First-principles data

With learned potential, on a structure that it relaxed and DFT didn't, we obtain for the (001) surface of IrPt in Pmmn (slab: large) an E$_{ads}$ of H$_2$O (MLIP energy and geometry, no DFT relaxation) of -0.45 eV, an E$_{ads}$ of NH$_3$ (MLIP energy and geometry, no DFT relaxation) of -1.10 eV and a MLIP adsorption energy difference (H$_2$O minus NH$_3$) on an MLIP-relaxed structure without DFT relaxation of 0.65 eV.